DFT results

AlPo (space group P6_3/mmc, hexagonal) | r2SCAN+rVV10 | electron DOS effective mass 1.8 m0 | Nc at 300 K 6.1e+19 cm⁻³ | splitting between the lowest and second-lowest conduction bands 0.14 eV | hole effective mass 0.28 m0 | hole DOS effective mass 0.48 m0 | effective density of states in the valence band at 300 K 8.4e+18 cm⁻³
LiMg2InTe4 (space group I-42m) | r2SCAN+rVV10 | electron DOS effective mass 0.70 m0 | Nc at 300 K 1.5e+19 cm⁻³ | splitting between the lowest and second-lowest conduction bands 0.65 eV | hole effective mass 0.85 m0 | hole DOS effective mass 1.5 m0 | effective density of states in the valence band at 300 K 4.4e+19 cm⁻³
TlC6OF5 (space group P-1) | r2SCAN+rVV10 | electron DOS effective mass 0.71 m0 | Nc at 300 K 1.5e+19 cm⁻³ | splitting between the lowest and second-lowest conduction bands 0.47 eV | hole effective mass 6.8 m0 | hole DOS effective mass 4.9 m0 | effective density of states in the valence band at 300 K 2.7e+20 cm⁻³
Tl3Ho2PuS6 (space group C2/m, monoclinic) | r2SCAN+rVV10 | electron DOS effective mass 14 m0 | Nc at 300 K 1.3e+21 cm⁻³ | spacing of the two lowest conduction bands in the spin channel of the CBM 0.06 eV | hole DOS effective mass 17 m0 | effective density of states in the valence band at 300 K 1.7e+21 cm⁻³ | separation of the two highest valence bands in the VBM spin channel 0.00 eV
Ba2Cu2ThS5 (space group C2/m) | r2SCAN | electron DOS effective mass 0.67 m0 | Nc at 300 K 1.4e+19 cm⁻³ | splitting between the lowest and second-lowest conduction bands 0.80 eV | hole effective mass 1.4 m0 | hole DOS effective mass 1.7 m0 | effective density of states in the valence band at 300 K 5.6e+19 cm⁻³
Cs2RbAg3Bi2 (space group R-3m) | r2SCAN+rVV10 | electron DOS effective mass 0.47 m0 | Nc at 300 K 8e+18 cm⁻³ | splitting between the lowest and second-lowest conduction bands 0.46 eV | hole effective mass 0.89 m0 | hole DOS effective mass 3.5 m0 | effective density of states in the valence band at 300 K 1.7e+20 cm⁻³
Cs5AuI4 (space group I4/m, tetragonal) | r2SCAN+rVV10 | electron DOS effective mass 3.7 m0 | Nc at 300 K 1.8e+20 cm⁻³ | splitting between the lowest and second-lowest conduction bands 0.18 eV | hole effective mass 3.3 m0 | hole DOS effective mass 6.1 m0 | effective density of states in the valence band at 300 K 3.8e+20 cm⁻³
Sr3GeTe4 (space group Pmn2_1, orthorhombic) | r2SCAN+rVV10 | electron DOS effective mass 1.3 m0 | Nc at 300 K 3.6e+19 cm⁻³ | splitting between the lowest and second-lowest conduction bands 0.00 eV | hole effective mass 0.99 m0 | hole DOS effective mass 1.6 m0 | effective density of states in the valence band at 300 K 4.9e+19 cm⁻³